## Ni3Sn-type LaAl3
PBE results
volume: 22 Å³ per atom